Q: What does DFT (PBEsol) give for InB$_{4}$Sb$_{5}$ (space group Imm2)?
A: The frequency of the lowest Γ-point optical mode (negative values denote imaginary frequencies) is 27.40 cm-1.

Task: estimate the SevenNet-0 (machine-learned potential) result for AlCoSi (space group P2$_{1}$/m).
Answer: frequency of the lowest Γ-point optical mode (negative values denote imaginary frequencies) 123.1 cm-1

Q: What does SG4 give for Ga$_{3}$InSb$_{4}$ (space group P-43m)?
A: The frequency of the lowest Γ-point optical mode (negative values denote imaginary frequencies) is 38.70 cm-1.

Q: What does PET-MAD-S 1.6 (machine-learned potential) give for TlCsGeCl$_{5}$Br (space group Imm2)?
A: The frequency of the lowest Γ-point optical mode (negative values denote imaginary frequencies) is 22.33 cm-1.